V4ThLa3O12 [Pm, No. 6] by r2SCAN → cell volume (Z = 1) 244.2 Å³, volume per atom 12.21 Å³
GaFe3Si2 [P6/mmm, No. 191] by r2SCAN → cell volume 80.98 Å³, number of formula units Z 1, volume per atom 13.50 Å³
2H-copper indium oxide by PET-OMAD-S (machine-learned potential) → cell volume (Z = 2) 109.2 Å³
WC-type niobium nitride by SevenNet-l3i5 (machine-learned potential) → cell volume (Z = 1) 22.22 Å³